First-principles data

r2SCAN meta-GGA run on IrSr2NaO6 (space group #14), point defect V(O)^0 finished: vacancy-induced change in total magnetic moment = 0.07 μ_B
SCAN run on TlAu2Y (space group #225) finished: average volume per atom = 21.5 Å3/atom
r2SCAN+rVV10 run on ordered K0.5Na0.5Br (space group #166) finished: electron effective mass m* = 0.36 m0
r2SCAN+rVV10 run on Al2SbTe4 (space group #126), at 600 K finished: κ_L along a in a single 100 nm grain = 0.54 W/m·K, b-axis lattice thermal conductivity of a single 100 nm grain = 0.54 W/m·K, c-axis κ_ph within one 100 nm crystallite = 0.94 W/m·K
HLE16 run on Cu2CaSiO4 (space group #121) (remark: doubtful) finished: hole effective mass (harmonic mean over directions) = 3.639 m0
r2SCAN+rVV10 run on K2EuGeSe5 (space group P21/c) finished: mean Bader effective charge Q_B of K = 0.81 e, mean Bader effective charge Q_B of Eu = 1.50 e, mean Bader effective charge Q_B of Ge = 1.01 e, mean Bader effective charge Q_B of Se = -0.83 e
r2SCAN + spin-orbit coupling run on Cu3KTe2 (space group #12), valence-band holes (remark: The undoped crystal's own electrons and holes change the coefficient by 10 μV/K or more up to 10¹⁸ per cm³ at 900 K, and the second set's often at heavier doping and lower temperature too. Those values hang on the gap, and on giving electrons and holes the same relaxation time. r2SCAN usually makes a gap too narrow. HSE06 gives these bands a gap of 1.28 eV) finished: Seebeck coefficient at 300 K and a carrier concentration of 1e+18 cm⁻³ = 520 μV/K, Seebeck coefficient at 300 K and a carrier concentration of 1e+19 cm⁻³ = 324 μV/K, Seebeck coefficient at 300 K and a carrier concentration of 1e+20 cm⁻³ = 138 μV/K, Seebeck coefficient at 300 K and a carrier concentration of 1e+21 cm⁻³ = 32 μV/K
GGA-PBEsol run on ordered RbNaSe0.5Te0.5 (space group #99), on the lattice of Cs2Na2SeTe finished: frequency of the lowest Γ-point optical mode (negative values denote imaginary frequencies) = 44.93 cm⁻¹, mean clamped-ion dielectric constant = 4.178, static refractive index n(0) averaged over directions = 2.044
HSE06 + spin-orbit coupling run on ScSe2 (space group #12), conduction electrons finished: Seebeck coefficient at 900 K and a carrier concentration of 1e+18 cm⁻³ = -689 μV/K, Seebeck coefficient at 900 K and a carrier concentration of 1e+19 cm⁻³ = -491 μV/K, Seebeck coefficient at 900 K and a carrier concentration of 1e+20 cm⁻³ = -295 μV/K, Seebeck coefficient at 900 K and a carrier concentration of 1e+21 cm⁻³ = -123 μV/K
GGA-PBEsol run on In2Te (space group C2/m), -4.5% biaxial strain in the (001) plane finished: frequency of the lowest Γ-point optical mode (negative values denote imaginary frequencies) = 22.68 cm⁻¹
r2SCAN+D3(BJ) run on Sn2TiSe4Te2 (space group C2/m), at 4.5 GPa finished: frequency of the lowest Γ-point optical mode (negative values denote imaginary frequencies) = 44.07 cm⁻¹
r2SCAN+rVV10 shifted to the HSE06 gap run on Sr3P2 (space group #122) finished: calculated offset of the absorption onset above the band gap = 0.07 eV, energy at which direct absorption first reaches 10 per micrometre = 2.53 eV, linear absorption coefficient (direct transitions, 589 nm) = 5.0 per μm, ideal PCE at 0.5 μm absorber thickness (direct transitions only) = 18.4 %
r2SCAN meta-GGA run on WV8Ta3 (space group #156) finished: n(Ta 5d) per atom summed over filled states = 4.0, occupied Ta 5d band center relative to the Fermi level = -1.69 eV, n(V 3d) per atom summed over filled states = 4.0, occupied V 3d band center relative to the Fermi level = -1.44 eV, n(W 5d) per atom summed over filled states = 5.0, occupied W 5d band center relative to the Fermi level = -1.94 eV
r2SCAN meta-GGA run on Cu2ZnSi (space group R-3m) finished: electronic DOS at the Fermi energy = 0.24 per eV per atom
r2SCAN meta-GGA run on Zn8Au2Pt (space group #12) finished: spectral reflectance R(λ) at 450 nm = 62 %, spectral reflectance R(λ) at 550 nm = 67 %, spectral reflectance R(λ) at 633 nm = 73 %, spectral reflectance R(λ) at 650 nm = 74 %
GGA-PBEsol run on HfNb2WC3 (space group R3m), at 1.5 GPa finished: density of states N(E) averaged over approximately E_F ± 0.2 eV = 0.404 states/eV per atom